Computed values

| Compound | Symmetry | Method | Result | measured |
|---|---|---|---|---|
| ZnGaAlTe4 | I-4, tetragonal | DFT (r2SCAN) | ordinary index of refraction n_o (E ⊥ c) 2.848; refractive index for polarisation parallel to the c-axis 2.870 | - |
| ordered Hg0.25Cd0.75Te | P-4m2, tetragonal | r2SCAN and r2SCAN+rVV10 | ordinary index of refraction n_o (E ⊥ c) 2.970; refractive index for polarisation parallel to the c-axis 2.938 | - |
| Nb2Si2O8(SO4) | Cc, monoclinic | DFT (r2SCAN) | refractive index n for polarisation along θ = 12° from z, φ = 0° from x 1.756; refractive index for light polarized along the b axis 1.791; refractive index n for polarisation along θ = 78° from z, φ = 180° from x 1.795 | - |
| BaPd(IO3)4 | P1, triclinic | DFT (r2SCAN) | refractive index n for polarisation along θ = 90° from z, φ = 176° from x 1.793; refractive index n for polarisation along θ = 80° from z, φ = 86° from x 1.995; refractive index n for polarisation along θ = 10° from z, φ = −94° from x 2.110 | - |
| ordered Ga0.5Al0.5N | I-42d, tetragonal | DFT (r2SCAN) | ordinary index of refraction n_o (E ⊥ c) 2.191; refractive index for polarisation parallel to the c-axis 2.188 | - |
| hexagonal BaBr2 | P-62m | r2SCAN and r2SCAN+rVV10 | ordinary index of refraction n_o (E ⊥ c) 1.882; refractive index for polarisation parallel to the c-axis 1.857 | BaBr2 (Pnma): refractive index 1.793 (at 589 nm); BaBr2 (orthorhombic, Pnma): refractive index 1.75 (at 589 nm) |
| Ba2Cu2O5 | Pna21, orthorhombic | DFT (r2SCAN) | index of refraction for a-polarized light 2.563; refractive index for light polarized along the b axis 1.913; refractive index for polarisation parallel to the c-axis 2.276 | - |
| BaSrSnSe4 | Ama2, orthorhombic | DFT (r2SCAN) | index of refraction for a-polarized light 2.326; refractive index for light polarized along the b axis 2.292; refractive index for polarisation parallel to the c-axis 2.371 | - |